Pu2C3-type C3Y2
functional: r²SCAN
DOS at the Fermi level: 0.24 per eV per atom

Co2CuY3 (P4/mmm, tetragonal)
functional: r²SCAN
DOS at the Fermi level: 0.51 per eV per atom

GeSe8V4 (I-4m2, tetragonal)
functional: r²SCAN
DOS at the Fermi level: 0.39 per eV per atom

Al4Ca2Pd3Si (P-4m2, tetragonal)
functional: r²SCAN
DOS at the Fermi level: 0.42 per eV per atom

AgRbSnTe3 (P2_1/m, monoclinic)
functional: r2SCAN+rVV10
DOS at the Fermi level: 0.093 per eV per atom

Ni2Y4Zn5 (P2/m, monoclinic)
functional: r²SCAN
DOS at the Fermi level: 0.70 per eV per atom

Ge4IrPt3 (Pm, monoclinic)
functional: r²SCAN
DOS at the Fermi level: 0.27 per eV per atom

PdPt14Ru (P4/mmm, tetragonal)
functional: r²SCAN
DOS at the Fermi level: 1.55 per eV per atom

Zr2Co3Ni4 (Fmmm)
functional: r²SCAN
DOS at the Fermi level: 0.61 per eV per atom

Ca2Ni3RuAs4 (P-4m2)
functional: r²SCAN
DOS at the Fermi level: 0.55 per eV per atom

Cs3Pu3S8Sb (R-3m, rhombohedral)
functional: r2SCAN+rVV10
DOS at the Fermi level: 0.62 per eV per atom

La3Ir7Zn2 (R-3m)
functional: r²SCAN
DOS at the Fermi level: 0.39 per eV per atom

Cu3Ga7 (Im-3m)
functional: r²SCAN
DOS at the Fermi level: 0.27 per eV per atom

YPt2In (P21/m)
functional: r²SCAN
DOS at the Fermi level: 0.43 per eV per atom

FeIn5Zr (P4/mmm, tetragonal)
functional: r²SCAN
DOS at the Fermi level: 0.41 per eV per atom

AuNbRu (Cmcm, orthorhombic)
functional: r²SCAN
DOS at the Fermi level: 0.42 per eV per atom

Cu4GaNi15 (P4/mmm, tetragonal)
functional: r²SCAN
DOS at the Fermi level: 0.76 per eV per atom

V5CoIr4 (P4/mmm)
functional: r²SCAN
DOS at the Fermi level: 0.92 per eV per atom

Cr6PtRh5 (Immm, orthorhombic)
functional: r²SCAN
DOS at the Fermi level: 1.00 per eV per atom

Ca2Mg4Sr3 (P-3m1, trigonal)
functional: r²SCAN
DOS at the Fermi level: 0.91 per eV per atom

BaPd2SbSn (P4/nmm, tetragonal)
functional: r²SCAN
DOS at the Fermi level: 0.50 per eV per atom

AuIn2Pt2 (Immm, orthorhombic)
functional: r²SCAN
DOS at the Fermi level: 0.34 per eV per atom

Ca3Zn2Bi4 (C2/m)
functional: r2SCAN+rVV10
DOS at the Fermi level: 0.23 per eV per atom

Pd2Bi5 (C2/c)
functional: r2SCAN+rVV10
DOS at the Fermi level: 0.45 per eV per atom

InRuZr2 (P2/m, monoclinic)
functional: r²SCAN
DOS at the Fermi level: 0.69 per eV per atom

MnRu2V3 (P4/mmm, tetragonal)
functional: r²SCAN
DOS at the Fermi level: 0.85 per eV per atom

Ba2CuZn6Ga (R-3m)
functional: r²SCAN
DOS at the Fermi level: 0.46 per eV per atom

Ag2InS3 (Fdd2)
functional: r²SCAN
DOS at the Fermi level: 0.48 per eV per atom

CsO6OsTa (Imma, orthorhombic)
functional: r²SCAN
DOS at the Fermi level: 0.49 per eV per atom

Nb3V5 (Cmmm, orthorhombic)
functional: r²SCAN
DOS at the Fermi level: 1.22 per eV per atom

Au6Pd2V (C2/m, monoclinic)
functional: r²SCAN
DOS at the Fermi level: 0.38 per eV per atom

CuDyPb (P6_3mc, hexagonal)
functional: r²SCAN
DOS at the Fermi level: 0.12 per eV per atom